DFT results

| Compound | Space group | System | Method | Remark | Result |
|---|---|---|---|---|---|
| Ni3RhPt2 | P4/mmm | - | r2SCAN | - | DOS at the Fermi level (SOC included) 0.97 per eV per atom; SOC-corrected cohesive energy 4.94 eV per atom |
| Rh2PtAl | Cmmm | - | r2SCAN | - | 400–700 nm absorption cross section per volume of a sphere in water in the small-particle limit 16 μm²/μm³; 700–1350 nm absorption cross section per volume of a sphere in water in the small-particle limit 3.3 μm²/μm³ |
| KNaTeO3·3H2O | P31c | - | HSE06 | - | calculated minimum direct band gap 5.48 eV; bandgap calculated with spin–orbit coupling (SOC) 5.43 eV; calculated min. direct gap (incl. SOC) 5.45 eV |
| Ru4GaGe3 | P4/mmm | - | r2SCAN+rVV10 | - | shear modulus G 73 GPa; tensile modulus 198 GPa |
| MgCd4Se3S2 | C2 | - | r2SCAN | - | direction-averaged hole mass mh (harmonic mean) 0.400 m_e; highest Γ-point phonon frequency of the simulation cell 335.0 cm^-1; ΔE_mix vs. I-4 MgCd4S5 and I-4 MgCd4Se5 0.85 meV atom⁻¹ |
| Ba2Fe2Ti4O13 | C2/m | - | HSE06 | - | calculated minimum direct band gap 3.85 eV |
| Ba2Pd6AlAs | R-3m | - | r2SCAN | - | 11 component of the elastic stiffness tensor in Voigt notation 133 GPa; 12 component of the elastic stiffness tensor in Voigt notation 67.2 GPa; 13 component of the elastic stiffness tensor in Voigt notation 67.4 GPa; 33 component of the elastic stiffness tensor in Voigt notation 109 GPa; 44 component of the elastic stiffness tensor in Voigt notation 15.7 GPa; 14 component of the elastic stiffness tensor in Voigt notation -8.6 GPa |
| La8Bi3Te4Se | R-3m | - | r2SCAN+rVV10 | - | average Bader charge of La 1.53 e; average Bader charge of Bi -1.64 e; average Bader charge of Te -1.44 e; average Bader charge of Se -1.53 e |
| CaBiCuSe3 | P2_1/m | - | r2SCAN+rVV10 | - | hole effective mass along b 0.40 m_e |
| YMg14Mn | Amm2 | - | r2SCAN | - | average Bader charge of Mg 0.23 e; average Bader charge of Mn -3.31 e |
| BaGa2Sn | Pnma | - | r2SCAN | - | principal EFG component Vzz at the Ba site -0.62 ×10²¹ V/m²; η of the EFG at Ba 0.58; abs(CQ) for Ba 3.55 MHz; maximum barium nuclear quadrupole resonance (NQR) frequency 1.87 MHz; principal EFG component Vzz at the Sn site 10.5 ×10²¹ V/m²; η of the EFG at Sn 0.66 |
| HgP2 | Pna21 | - | r2SCAN | - | calculated bandgap 1.4 eV |
| La3Pd4Ga4 | Immm | - | r2SCAN | - | intensity reflection coefficient at 450 nm 51 %; intensity reflection coefficient at 550 nm 52 %; intensity reflection coefficient at 633 nm 54 %; intensity reflection coefficient at 650 nm 55 % |
| Pt9Cu2Ag | P4/mmm | - | r2SCAN | - | average Bader charge of Pt -0.15 e; average Bader charge of Cu 0.51 e; average Bader charge of Ag 0.34 e |
| NpPuN3 | C2/m | - | r2SCAN | - | Np magnetic moment 1.77 μB; Pu magnetic moment 3.74 μB |
| alpha-quartz SiO2 | P3221 | C on Si's site next to a vacancy of O | HSE06 | some electrons of C_Si–v_O(-3) may be the host's own; C_Si–v_O(-3) may not be converged; some electrons of C_Si(-2) may be the host's own; the host may rearrange around C_Si(-2) | complex binding energy (n-type limit, EF = Ec, isolated defects minus complex) 1.63 eV |
| NaYAg2 | P4/nmm | - | r2SCAN+rVV10 | - | crystallographic density Dx 5.88 g/cm^3; decomposition energy ΔEd (compound minus competing phases) 84 meV atom⁻¹; cohesive energy per atom 3.10 eV per atom; density of states at the Fermi energy 0.47 per eV per atom |
| L12 ZrPt3 | - | - | r2SCAN | - | 11 component of the elastic stiffness tensor in Voigt notation 360 GPa; 12 component of the elastic stiffness tensor in Voigt notation 183 GPa; 44 component of the elastic stiffness tensor in Voigt notation 129 GPa |
| LaPtAg2 | Cmcm | - | r2SCAN | - | intensity reflection coefficient at 450 nm 46 %; intensity reflection coefficient at 550 nm 51 %; intensity reflection coefficient at 633 nm 55 %; intensity reflection coefficient at 650 nm 55 % |
| Sc3NiGa3Ge2 | P-62m | (10-10) surface, 22.9 Å film | HSEsol | - | calculated bandgap 0.0 eV |
| BaSrLuBiO6 | F-43m | - | LDA | - | electron effective mass m* 0.29 m_e |
| Cs5P2I2 | Cmce | - | r2SCAN+rVV10 | - | mean atomic volume 44 A^3/atom |
| CoPt8 | I4/mmm | - | vdW-DF2 | - | density of electronic states g(E) within roughly 0.2 eV on either side of the Fermi level 1.460 states/eV per atom; electron spin polarization in an energy window around EF -23.74 %; maximum site-projected spin moment 2.095 μB |
| Pd3Pt2Al | Cmmm | - | r2SCAN | metallic, and in good metals electrons carry most of the heat | B/G 3.27; longitudinal sound velocity vL 4.64 km s⁻¹; transverse elastic wave velocity vt 2.16 km s⁻¹; mean sound velocity vm 2.44 km s⁻¹; Debye temp. 296 K; minimum lattice thermal conductivity κ_min 0.83 W/m-K |
| CsYCu2OI4 | C2/m | - | r2SCAN | - | crystallographic density Dx 4.96 g/cm^3; decomposition energy ΔEd (compound minus competing phases) 11 meV atom⁻¹; cohesive energy per atom 3.76 eV per atom; density of states at the Fermi energy 0.00 per eV per atom |
| AlSiO3 | P-31m | N on O's site | HSE06 | - | E(0/-) - E_VBM 2.17 eV; E_CBM - E(0/-) 4.64 eV |
| Hf4Se5S3 | Pm | - | r2SCAN+rVV10 | - | calculated minimum direct energy gap 0.875 eV |
| LiGd2MoO6 | C2/m | - | r2SCAN+U | - | average Bader charge of Li 0.90 e; average Bader charge of Gd 2.16 e; average Bader charge of Mo 2.61 e; average Bader charge of O -1.31 e |
| MgLa2SiO6 | R-3 | -3.6% biaxial strain in (0001), no Poisson relaxation | PET-OMat-S (machine-learned potential) | - | energy relative to the unstrained structure 39.22 meV atom⁻¹; average in-plane stress (σxx + σyy)/2 (tensile > 0) -16.60 GPa |
| K3H2GeNO3 | P-1 | neutral point defect V_H (site 2 of 2), 40-atom simulation cell, with respect to the elemental phases | LDA | doubtful: it includes the strain energy of another functional's geometry | formation enthalpy 3.0 eV |
| Mo3Rh2Ni | P-6m2 | - | LDA | - | mean atomic volume 14 A^3/atom |
| BaMg8Al4 | I4/mmm | neutral point defect Al_Mg (10-fold site), 52-atom simulation cell, with respect to the elemental phases | r2SCAN | - | formation enthalpy 0.0 eV |